Calculated properties

Within DFT-r2SCAN, Zr$_{4}$B$_{2}$SbS [P$\bar{6}$m2] is found to have a volume of the unit cell (8 atoms) of 142.4 Å³.
Within DFT-PBEsol, V$_{5}$Ru$_{2}$ [C2/m] is found to have a volume of the unit cell of 180.9 Å³, a number of atoms in the cell of 14 and a volume per atom of 12.92 Å³.
Ba2NdN2 [R-3m] was studied in r2SCAN+rVV10, where its volume of the unit cell (hexagonal axes, 15 atoms) equals 393.0 Å³.
Within rVV10, TlCl [Pm-3m] is found to have a volume of the unit cell (2 atoms) of 56.74 Å³.
Cs$_{3}$BAs$_{2}$ [C2/c] was studied in DFT-PBE, where its volume of the unit cell (24 atoms) equals 976.8 Å³ and its volume per atom equals 40.70 Å³.
Within DFT-r2SCAN, Ta$_{2}$VN$_{5}$ [C2/m] is found to have a volume of the unit cell (32 atoms) of 391.7 Å³ and a volume per atom of 12.24 Å³.
Within DFT-PBE, TiTaNbN$_{3}$ [P3m1] is found to have a volume of the unit cell (6 atoms) of 62.36 Å³.
Within DFT-r2SCAN, Ge$_{3}$Si$_{2}$O(PO$_{4}$)$_{6}$ [P$\bar{3}$1c] is found to have a volume of the unit cell (72 atoms) of 910.1 Å³.
Within revPBE, cubic Laves phase LaAl$_{2}$ [Fd$\bar{3}$m] is found to have a volume of the unit cell (24 atoms) of 550.6 Å³.
Within DFT-PBEsol, ScHfTi$_{6}$ [Amm2] is found to have a volume of the unit cell (16 atoms) of 287.3 Å³.
Ti$_{3}$Pt$_{4}$Sb$_{4}$ [P$\bar{4}$3m] was studied in DFT-r2SCAN, where its volume of the unit cell equals 235.5 Å³ and its number of atoms in the cell equals 11.
Y$_{6}$InP$_{2}$Se$_{3}$ [C2/m] was studied in DFT-r2SCAN, where its volume of the unit cell (Z = 2) equals 592.3 Å³ and its volume per atom equals 24.68 Å³.
WCrFeAl [F$\bar{4}$3m] was studied in DFT-r2SCAN, where its volume of the unit cell (Z = 4) equals 208.3 Å³.
Within DFT-r2SCAN, NaAg$_{2}$Tl [Pmma] is found to have a volume of the unit cell (Z = 2) of 185.4 Å³ and a volume per atom of 23.17 Å³.
Within B3LYP, CePO$_{4}$ [P2$_{1}$/c] is found to have a volume of the unit cell of 311.5 Å³ and a number of formula units Z of 4.
Within SevenNet-0 (machine-learned potential), hexagonal GaN is found to have a volume of the unit cell of 46.99 Å³ and a number of formula units Z of 2.
Within SCAN+rVV10, Lu$_{2}$TeS [R3m] is found to have a volume of the unit cell (hexagonal axes) of 269.6 Å³ and a number of formula units Z of 3.
Within DFT-PBEsol, CdZnTe$_{2}$ [R3m] is found to have a volume of the unit cell (hexagonal axes) of 372.7 Å³, a number of atoms in the cell of 12 and a volume per atom of 31.06 Å³.
Within DFT-PBEsol, CdMg3S2Te2 [Pm] is found to have a volume of the unit cell of 223.8 Å³, a number of atoms in the cell of 8 and a volume per atom of 27.98 Å³.
Within DFT-HSE06, Pb$_{5}$S$_{2}$I$_{6}$ [C2/m] is found to have a volume of the unit cell of 990.9 Å³ and a number of formula units Z of 2.
Within DFT-r2SCAN, Ba$_{2}$SrNiO$_{4}$ [C2/c] is found to have a volume of the unit cell (Z = 4) of 558.1 Å³.
Lu$_{2}$TiNbO$_{7}$ [Cmcm] was studied in DFT-PBEsol, where its volume of the unit cell (44 atoms) equals 521.4 Å³ and its volume per atom equals 11.85 Å³.
LiTlCl$_{2}$ [Cmcm] was studied in r2SCAN+rVV10+SOC, where its volume of the unit cell (Z = 4) equals 397.8 Å³.
SnBeSe2 [R-3m] was studied in MACE-MPA-0 (machine-learned potential), where its volume of the unit cell (hexagonal axes, Z = 3) equals 244.8 Å³ and its volume per atom equals 20.40 Å³.
ScAlP2 [P3m1] was studied in DFT-PBE, where its volume of the unit cell equals 93.98 Å³ and its number of formula units Z equals 1.
Mg$_{2}$CuGaSe$_{4}$ [C2] was studied in DFT-r2SCAN, where its volume of the unit cell equals 383.3 Å³ and its number of atoms in the cell equals 16.
NaTlBr$_{2}$Cl$_{2}$ [Cm] was studied in rev-vdW-DF2, where its volume of the unit cell (Z = 2) equals 340.9 Å³.
Within DFT-r2SCAN, MAX-phase Ti$_{2}$GaC is found to have a volume of the unit cell (8 atoms) of 108.9 Å³.
TaRhNi$_{4}$ [F$\bar{4}$3m] was studied in BLYP, where its volume of the unit cell equals 308.4 Å³ and its number of atoms in the cell equals 24.
Within r2SCAN+rVV10, MgAs4 [P41212] is found to have a volume of the unit cell (Z = 4) of 462.6 Å³.
Rb$_{2}$K$_{2}$H$_{3}$(OH) [Fmm2] was studied in rev-vdW-DF2, where its volume of the unit cell equals 788.8 Å³, its number of atoms in the cell equals 36 and its volume per atom equals 21.91 Å³.
Within r2SCAN+rVV10, Cu2SnS3 [Cc] is found to have a volume of the unit cell of 473.3 Å³ and a number of atoms in the cell of 24.